Aurivillius-phase calcium bismuth tantalate (space group Cmc2_1), Bi_Ta, in the growth that favours it most by r2SCAN with HSE06 band edges -> formation energy with Fermi level at valence band top (charge 0) 0.97 eV, formation energy with Fermi level at valence band top (charge -1) 3.32 eV, formation energy with Fermi level at valence band top (charge -2) 5.40 eV
Ba2ZnSi (space group P21/m) by DFT-r2SCAN -> energy of formation -0.34 eV/atom
Sr2V3O8 (space group C2/m) by r2SCAN+U -> other spins edge below the valence band top 1.60 eV, other spins edge above the conduction band bottom 0.68 eV
cubic perovskite potassium nickel trifluoride, +0.75% biaxial strain in the (001) plane by DFT-PBEsol -> volume 12.7 Å³/atom